{"formula": "Cs2BiCu3F11", "sg": "Cm", "xc": "HSE06", "unit-cell volume (34 atoms) [Å³]": 608.6, "volume per atom [Å³]": 17.90}
{"formula": "Hf3TiBi4", "sg": "Pmmn", "xc": "r2SCAN+rVV10", "unit-cell volume (16 atoms) [Å³]": 415.7}
{"formula": "aluminum selenide (Al2Se3)", "sg": "Cc", "xc": "SOGGA", "unit-cell volume (Z = 4) [Å³]": 482.7, "volume per atom [Å³]": 24.13}
{"formula": "YAu3", "sg": "Pmmn", "xc": "MS2", "unit-cell volume (8 atoms) [Å³]": 153.9, "volume per atom [Å³]": 19.24}
{"formula": "TaAu4", "sg": "I4/m", "xc": "HISS+SOC", "unit-cell volume (Z = 2) [Å³]": 170.0}
{"formula": "Sc2Ir5SiB2", "sg": "P4/mbm", "xc": "GGA-PBE", "unit-cell volume (Z = 2) [Å³]": 266.6}
{"formula": "LaNbSe4", "sg": "I4_1/a", "xc": "PET-MAD-S 1.6 (machine-learned potential)", "unit-cell volume [Å³]": 684.8, "number of atoms in the cell": 24}
{"formula": "K2LiAlH6", "sg": "Fm-3m", "xc": "SevenNet-l3i5 (machine-learned potential)", "unit-cell volume [Å³]": 481.7, "number of formula units Z": 4}